Simulation summary

orthorhombic KCaAsO4·8H2O [Amm2] was studied in r2SCAN+rVV10, where its formation energy equals -1.37 eV/atom.
Within r2SCAN+rVV10 with HSE06 band edges, the Pd2Si(10-10) (P-62m)/GdVO4(100) (I41/amd) interface (remark: this method failed a lab check: a barrier's change between two metals on one substrate; 4f levels left out) is found to have an electron barrier of 0.400 eV and a hole barrier of 4.06 eV.
laitakarite (Bi4Se3) (+2.4% [0001] uniaxial strain) was studied in vdW-DF3-opt2, where its theoretical band gap equals 0.00 eV.
Within r²SCAN, orthorhombic Ca2MnRh2 [Immm] is found to have a states at the Fermi level per eV per atom of its element (Ca 3d) of 0.21, a states at the Fermi level per eV per atom of its element (Mn 3d) of 0.21 and a states at the Fermi level per eV per atom of its element (Rh 4d) of 0.36.
tetragonal ordered Hf1.5Zr0.5Au [P4mm] was studied in r²SCAN, where its nearest neighbours (Hf–Au) equals 2.92 Å and its nearest neighbours (Zr–Au) equals 3.04 Å.
Re2N [P63/mmc] was studied in r²SCAN, where its interband ε2 (3 eV) equals 18 and its interband ε2 (5 eV) equals 17.
Within r²SCAN, amorphous In19.1Sn9.5Zn7.3W2.3O61.8 (remark: a learned potential made the glass) is found to have a static dielectric constant of 16.769.
Within r²SCAN, orthorhombic indium tantalate (InTaO4) [Cmc21] is found to have a formation energy of -2.51 eV/atom.
trigonal CaPdCl6 [P-31c] was studied in r2SCAN+rVV10, where its field gradient Vzz (Ca) equals 1.69 ×10²¹ V/m², its field gradient's asymmetry (Ca) equals 0.00, its quadrupole coupling size (Ca) equals 1.67 MHz, its highest NQR line (Ca) equals 0.358 MHz, its field gradient Vzz (Cl) equals 26.9 ×10²¹ V/m² and its field gradient's asymmetry (Cl) equals 0.18.
trigonal ordered In0.5Al0.5P0.25Sb0.75 [P3m1] was studied in PET-OMAD-S (machine-learned potential), where its lowest optical phonon at the zone centre (negative if imaginary) equals 28.55 cm⁻¹, its mean lattice thermal conductivity at 300 K equals 3.708 W/(m K), its lattice thermal conductivity across the c axis at 300 K equals 4.540 W/(m K), its lattice thermal conductivity along the c axis at 300 K equals 2.042 W/(m K) and its mean lattice thermal conductivity at 300 K with a single isotope of each element equals 3.719 W/(m K).
Within r2SCAN+U, trigonal Al2Nb6O11 [P-3m1] (spin-paired calculation) is found to have a volume of 11.7 Å³/atom.
Within r²SCAN, tetragonal Zr6IrPd [I4/mmm] is found to have a mean Bader charge (Zr) of 0.64 e, a mean Bader charge (Ir) of -2.13 e and a mean Bader charge (Pd) of -1.40 e.
Within r2SCAN+rVV10, I4/mmm Cs2HgO2(001) on P63/mmc MoTe2(0001) is found to have a work of separation of 0.25 J/m², a shortest distance across of 3.99 Å and an interface dipole of -1.63 eV.
Within r²SCAN, a neutral O monovacancy (VO) in cubic NaSr3Ti4O12 [Im-3m] is found to have a change of the net moment by a vacancy of 0.00 μB.
trigonal PdZnSb2 [P-3m1] was studied in PBEsol (remark: without LO-TO splitting), where its highest zone-center phonon equals 223 cm-1.
Within r2SCAN with HSE06 band edges, Y on Ca's site in CaP2O6 [Cc] (site 4a at 0.24 0.31 0.52, in the growth that favours it most) (remark: further charges may be stable) is found to have a formation energy with Fermi level at valence band top (charge +1) of -3.06 eV.
MnP-type platinum silicide was studied in MACE-MPA-0 (machine-learned potential), where its bulk modulus equals 193 GPa.
AlGaN (Al content 31.25%)/GaN, coherently strained to (10−10)-oriented Al0.4375Ga0.5625N was studied in HSE06+SOC, where its electron barrier from the first layer into the second equals -0.314 eV, its theoretical first layer's gap equals 3.951 eV and its theoretical second layer's gap equals 3.364 eV.
Within r2SCAN+rVV10, monoclinic Cs3LaY2S6 [C2/m] is found to have an electron density of states mass of 1.2 m_e, an effective density of conduction states at 300 K of 3.4e+19 per cm³, a distance to the next conduction band of 0.51 eV, a hole mass of 1.3 m_e, a hole density of states mass of 2.2 m_e and an effective density of valence states at 300 K of 8.5e+19 per cm³.
Within LDA, neutral antisite Al on the Sb sublattice (AlSb) in orthorhombic GaAl2As2Sb [Imm2] (30-atom cell, chemical potentials of the pure elements) (remark: doubtful: it includes the strain energy of another functional's geometry) is found to have a formation energy of 2.35 eV.
Within LDA, VS2H [R3m] is found to have a hole mass (harmonic mean over directions) of 1.990 m_e.
An interstitial H atom (H_{i}) in triclinic Ba3SrSb2O9 [P-1] was studied in HSE06, where its transition level above valence band (+1/-1) equals 3.72 eV and its transition level below conduction band (+1/-1) equals 1.41 eV.
tetragonal Ca2IrH5 [I4mm] was studied in r²SCAN, where its theoretical least direct gap equals 1.04 eV and its theoretical band gap with spin-orbit coupling equals 1.05 eV.
Be on Ga's site next to Hf on Ga's site in beta-Ga2O3 [C2/m] was studied in HSE06 (remark: shallow levels aren't counted), where its highest stable charge equals 1 e and its lowest stable charge equals 0 e.
Within HSE06, a (010)-oriented surface of orthorhombic BaCuF4 [Cmc21] (terminated by F over F and Ba, from the bulk band edges) is found to have a surface ionization energy of 8.07 eV.
Mg on Sc's site in spinel MgSc2Se4 [Fd-3m] was studied in r2SCAN with HSE06 band edges (remark: further charges may be stable), where its transition level above valence band (0/-1) equals 0.17 eV and its transition level below conduction band (0/-1) equals 1.86 eV.
triclinic Ca2Mn(PO4)2·2H2O [P-1] (T/K = 300) was studied in r2SCAN+U, where its lattice thermal conductivity within one 100 nm grain (a) equals 3.2 W/(m K), its lattice thermal conductivity within one 100 nm grain (b) equals 2.8 W/(m K) and its lattice thermal conductivity within one 100 nm grain (c) equals 2.5 W/(m K).
orthorhombic Hf2NbCN2 [Imm2] was studied in PBEsol, where its bulk modulus equals 281 GPa.
hexagonal V4GaSiC2 [P-6m2] was studied in r²SCAN, where its wavelength (dip in reflectance) equals 570 nm and its reflectance (dip in reflectance) equals 46 %.
Within PET-OMat-S (machine-learned potential), monoclinic ZrMoO5 [C2/c] (remark: doubtful: it relaxed to a cell whose proportions differ from the given one's by over 8%) is found to have a bulk modulus of 53 GPa.
CaB2S4 [Pbcn] (at 300 K) was studied in r²SCAN, where its frequency below which heat is carried in 100 nm grains (90%) equals 430 cm-1.
Within r²SCAN, a (001)-oriented surface of monoclinic CuScAs2O7 [C2] (terminated by a half layer of O over As, from the bulk band edges) is found to have a surface ionization energy of 6.46 eV.